| Formula | Space group | Functional | Remark | Result |
|---|---|---|---|---|
| Sr2RuSnO6 | P4/mmm | r2SCAN meta-GGA | another spin order may be lower | total spin moment 2.03 μB/formula unit |
| Cr<sub>2</sub>NiS<sub>4</sub> | Fd-3m | r2SCAN meta-GGA | - | magnetic moment 4.02 μB/formula unit |
| MnZn<sub>4</sub>N<sub>4</sub>F | I-4 | r²SCAN+rVV10 | - | total magnetic moment 2.0 μB/formula unit |
| Co5Ga4Ge3 | R-3m | r2SCAN meta-GGA | - | M<sub>tot</sub> per f.u. 0.00 Bohr magnetons |
| Nb<sub>2</sub>InO<sub>6</sub> | C2/m | r2SCAN meta-GGA | - | net magnetic moment 0.00 μB per formula unit |
| Cu<sub>4</sub>LaBa | P6/mmm | r2SCAN meta-GGA | - | net magnetisation 0.00 μB per formula unit |
| HgMnSe2 | R3m | r2SCAN meta-GGA | not the ground state | total spin moment per formula unit 5.00 μB |
| SnGa<sub>2</sub>V<sub>5</sub> | Fmmm | DFT (PBE) | - | total magnetic moment 0.00 μB per formula unit |
| LaPb<sub>2</sub>F<sub>7</sub> | Imm2 | r2SCAN meta-GGA | - | net moment per formula unit 0.00 μB |
| VMn<sub>2</sub>KCl<sub>8</sub> | C2/m | r²SCAN+U+rVV10 | - | total magnetic moment 0.00 μB/formula unit |
| InTi2N2 | P4/nmm | r2SCAN meta-GGA | - | net magnetic moment 0.00 μB/formula unit |
| Li<sub>2</sub>Br<sub>3</sub>ClO<sub>4</sub> | P2 | r²SCAN+rVV10 | - | net moment 0.00 μB/formula unit |
| Rh<sub>3</sub>La | Pm-3m | DFT (PBE) | - | magnetic moment per formula unit 0.00 μB |
| V3S3SeTe2 | Cm | TASK | another spin order may be lower | net magnetic moment 3.00 μB/formula unit |
| Ra2SbSe | I41/amd | r2SCAN meta-GGA | - | magnetic moment 0.00 μB per formula unit |
| FeMn<sub>3</sub>Ca<sub>6</sub>O<sub>12</sub> | R32 | r2SCAN meta-GGA | another spin order may be lower | magnetic moment 4.99 μB/formula unit |
| CuPtLi<sub>2</sub> | Fm-3m | r2SCAN meta-GGA | - | net magnetic moment 0.00 μB per formula unit |
| GaCrMoSc | P4<sub>2</sub>/mmc | r²SCAN+rVV10 | - | magnetic moment 0.00 μB/formula unit |
| Sr<sub>2</sub>V<sub>3</sub>O<sub>18</sub>Se<sub>5</sub> | Pnma | r²SCAN0 | in its own antiferromagnetic order | net magnetic moment 0.00 μB/formula unit |
| Ag<sub>2</sub>LiNaS<sub>2</sub> | P-4m2 | r²SCAN+rVV10 | - | magnetic moment per formula unit 0.00 μB |
| Sn<sub>3</sub>Sc<sub>5</sub> | P6<sub>3</sub>/mcm | r2SCAN meta-GGA | - | magnetic moment 0.00 μB/formula unit |
| PtHf<sub>3</sub>C | P4/mmm | r2SCAN meta-GGA | - | total spin moment 0.00 μB per formula unit |
| Cr15Ta16MoO88 | R3m | r²SCAN+rVV10 | - | net moment 0.00 μB/formula unit |
| MoIn<sub>31</sub>Se<sub>40</sub>S<sub>8</sub> | P1 | r²SCAN+rVV10 | - | total spin moment per formula unit 0.00 μB |